Calculated properties

Formula  Symmetry  Theory  Result
monoclinic C<sub>5</sub>H<sub>12</sub>N<sub>2</sub>S  P2<sub>1</sub>/c, #14  r²SCAN+D4  directional harmonic mean hole mass ⟨1/m<sub>h</sub>*⟩⁻¹ 3.328 m_e
tetragonal Zn<sub>5</sub>OSe<sub>4</sub>  I-4m2, #119  PBEsol  directional harmonic mean hole mass ⟨1/m<sub>h</sub>*⟩⁻¹ 0.222 m_e; Voigt–Reuss–Hill shear modulus 28.98 GPa; VRH-averaged elastic modulus E 77.00 GPa; stiffness matrix element C11 126.4 GPa; stiffness matrix element C12 44.93 GPa